DFT results

compound	space group	case	theory	result
TaN	P-62m	Na substituting for Ta (6-fold site), 1 in 18	r²SCAN	average DOS within approximately ±0.4 eV of the Fermi level 0.166 states/eV per atom
MgZn$_4$Al	Immm	-	r²SCAN	bandwidth of hyperbolic dispersion 0.00 eV; average interband ε₂ between 800 and 2500 nm 38